DFT results

We ran DFT (r2SCAN) on tetragonal WIr12In3B2 [P-4m2, tetragonal] (remark: with spin-orbit coupling) and found that its energy relative to competing phases is 33 meV per atom.

When CsBe2VF8 [R-3] is calculated with hybrid DFT (HSE06), the calculated energy gap is 3.80 eV.

We ran r2SCAN+rVV10 on RbPmTe4 [P4/nbm] and found that its effective mass of electrons is 0.54 mₑ.

We ran r2SCAN+U on monoclinic CrSnO4 [C2/m, monoclinic] (remark: without LO-TO splitting) and found that its highest optical phonon frequency at Γ is 779 1/cm.

We ran r2SCAN + SOC on rhombohedral ZnGa2S4 [R-3m, rhombohedral] and found that its magnitude of the valence-band spin splitting is 0.00 meV, its k-linear spin-splitting coefficient of the valence band is 0.00 eV Å, its conduction-band spin splitting is 0.00 meV and its CB spin-splitting coefficient α is 0.00 eV Å.

We ran DFT (r2SCAN) on orthorhombic TiV2Pt [Ama2, orthorhombic] and found that its stiffness matrix element C44 is 111 GPa, its stiffness matrix element C55 is 97.3 GPa and its stiffness matrix element C66 is 95.7 GPa.

When a (100) slab of cubic Tm4NiHg [F-43m, cubic] (non-spin-polarized) is calculated with DFT (r2SCAN), the surface formation energy is 1.29 J/m².

When trigonal HfNb3Al2C2 [P3m1, trigonal] is calculated with DFT (r2SCAN), the rigidity modulus is 121 GPa, the modulus of elasticity in tension is 294 GPa, the Poisson's ratio is 0.22, the density ρ is 7.42 g/cm^3, the bulk modulus is 175 GPa and the universal anisotropy factor A_U is 0.09.

We ran r2SCAN+D3(BJ) on monoclinic MgP2O6 [C2/m, monoclinic] (using the MgAs2O6 cell parameters) and found that its lowest optical phonon frequency at Γ (imaginary shown as negative) is -437.6 1/cm, its average electronic part of the relative permittivity is 2.698 and its isotropically averaged refractive index n(λ → ∞) is 1.643. As measured, unstrained MgP2O6 (amorphous) has a refractive index of 1.4974 (at 546.1 nm).

We ran PET-OMat-S (machine-learned potential) on tetragonal Y2FeZnC [P4/mmm, tetragonal] and found that its lowest optical phonon frequency at Γ (imaginary shown as negative) is 55.50 1/cm.

We ran r2SCAN+rVV10 on monoclinic Sr(NH3)2I2 [C2/m, monoclinic] and found that its formation energy per atom is -0.84 eV per atom.

We ran r2SCAN + SOC on tetragonal YIr4B4 [P4_2/n, tetragonal] (remark: The undoped crystal's own electrons and holes change the coefficient by 10 μV/K or more up to 10²¹ per cm³ at 300 K, up to 10²¹ at 600 K and up to 10²¹ at 900 K, and the second set's often at heavier doping and lower temperature too. Those values hang on the overlap, and on giving electrons and holes the same relaxation time. r2SCAN can close a real gap. HSE06 gives these bands no gap) and found that its Seebeck coefficient S_a of the undoped material at room temperature is -3 uV/K, its Seebeck coefficient S_a of the undoped material at 600 K is -16 uV/K, its Seebeck coefficient S_a of the undoped material at 900 K is -26 uV/K, its thermopower S (undoped, c direction, 300 K) is 14 uV/K, its thermopower S (undoped, c direction, 600 K) is 22 uV/K and its thermopower S (undoped, c direction, 900 K) is 32 uV/K.

When cubic SrTiO3 (110)/cubic GaAs (110) is calculated with r2SCAN+rVV10, the W_sep is 1.21 J/m², the shortest nearest-neighbor distance across the interface is 1.96 Å and the interfacial dipole shift is -1.42 eV.

When orthorhombic La2Zn [Cmcm, orthorhombic] is calculated with DFT (r2SCAN), the L* is 86, the color coordinate a* is -1, the CIE b* is 3 and the C* is 3.

We ran DFT (r2SCAN) on monoclinic YTa6C3S6 [C2/m, monoclinic] and found that its reflectance trough wavelength is 500 nm and its R at the reflectance dip is 31 %.

When bcc Cr (100)/chalcopyrite CuInTe2 (001) is calculated with r2SCAN+rVV10 (remark: this method failed a lab check: work of separation), the W_sep is 1.73 J/m².

When hexagonal LaPdTe [P-6m2, hexagonal] is calculated with r2SCAN+rVV10, the bulk modulus is 87 GPa.

When orthorhombic MgGa [Pmma, orthorhombic] is calculated with DFT (r2SCAN), the ε_2^inter(3 eV) is 18 and the ε_2^inter(5 eV) is 1.9.

We ran r2SCAN+rVV10 on monoclinic Se2O5 [P2_1/c, monoclinic] and found that its rate of change of the band gap with pressure is -36.4 meV/GPa, its calculated ∂E_g/∂(ln V) is 0.78 eV, its calculated dE_g^dir/d ln V is 0.79 eV and its bulk modulus is 21.4 GPa.

We ran r2SCAN+rVV10 on TaN (11-20) (P-62m)/rock-salt NiO (100) and found that its shortest nearest-neighbor distance across the interface is 1.95 Å.

We ran r2SCAN+rVV10 on monoclinic Pb3Te2At2 [C2/m, monoclinic] and found that its calculated minimum direct band gap is 1.36 eV, its calculated E_g (with SOC) is 0.46 eV and its calculated lowest direct energy gap with spin–orbit effects is 0.52 eV.

When monoclinic Sr2Ag3In [Cm, monoclinic] is calculated with DFT (PBEsol), the mean atomic volume is 25.5 Å^3/atom.

When monoclinic RbNaAgF6 [C2, monoclinic] is calculated with r2SCAN shifted to the HSE06 gap, the RI (long-wavelength limit) is 1.62, the high-frequency dielectric constant is 2.61, the RI at 589 nm is 1.71, the long-wavelength Δn is 0.060, the optical anisotropy Δn (589 nm) is 0.118 and the absorption threshold for vertical transitions at α = 1 μm⁻¹ is 2.25 eV.

When monoclinic Mg2AuGa [P2_1/m, monoclinic] is calculated with DFT (r2SCAN), the rigidity modulus is 30 GPa and the modulus of elasticity in tension is 78 GPa.